{"formula": "Zr2InN", "sg": "P63/mmc, hexagonal", "xc": "DFT (r2SCAN)", "remark": "without LO-TO splitting", "highest phonon wavenumber at q = 0 (without LO–TO splitting) [cm^-1]": 505}
{"formula": "ordered CdS0.5Te0.5", "sg": "P3m1, trigonal", "xc": "mBJ", "calculated electronic band gap [eV]": 1.24}
{"formula": "FeCo4Ni8", "sg": "I4/m, tetragonal", "xc": "DFT (r2SCAN)", "net magnetic moment μ [Bohr magnetons per atom]": 1.24}
{"formula": "K2AgMnBr6", "sg": "P21/c", "xc": "DFT (r2SCAN)", "width of the magnon spectrum [meV]": 55}
{"formula": "Fe4Pt", "sg": "I4/m, tetragonal", "xc": "DFT (r2SCAN)", "net magnetic moment μ [Bohr magnetons per atom]": 2.38}
{"formula": "KSbS2", "sg": "C2/c", "xc": "r2SCAN+rVV10", "vibrational free energy F_vib at T = 50 K [meV per atom]": 29, "vibrational free energy F_vib at T = 100 K [meV per atom]": 24, "vibrational free energy F_vib at T = 200 K [meV per atom]": 1, "vibrational free energy F_vib at T = 298 K [meV per atom]": -32, "vibrational free energy F_vib at T = 600 K [meV per atom]": -176, "vibrational free energy F_vib at T = 1000 K [meV per atom]": -427}
{"formula": "KTl2UBr8", "sg": "P2/m, monoclinic", "xc": "r2SCAN+rVV10", "net magnetic moment μ [Bohr magnetons per atom]": 0.00}
{"formula": "AlP", "sg": "P63/mmc, hexagonal", "xc": "DFT-PBEsol", "lowest optical-branch frequency at the BZ center (negative for an imaginary mode) [cm^-1]": -245.5}
{"formula": "Ba4PtAg2", "sg": "C2/m, monoclinic", "case": "(110) face, 4.5 Å film", "xc": "SG4", "work function φ [eV]": 2.17}
{"formula": "a-Si–B–Mg–O–N (27.4 at.% Si, 10.5 at.% B, 4.2 at.% Mg, 23.7 at.% O and 34.1 at.% N)", "xc": "DFT (r2SCAN)", "remark": "a learned potential made the glass", "ε(0)": 6.598}
{"formula": "NaP4N7", "sg": "C2/c", "case": "at 300 K", "xc": "DFT (r2SCAN)", "a-axis lattice thermal conductivity of a single 100 nm grain [W m-1 K-1]": 6.5, "κ_L along b in a single 100 nm grain [W m-1 K-1]": 8.8, "c-axis κ_ph within one 100 nm crystallite [W m-1 K-1]": 16}
{"formula": "NiPd2Cd", "sg": "P4/mmm, tetragonal", "case": "(111) face", "xc": "DFT-PBEsol", "surface energy σ [J/m^2]": 1.39}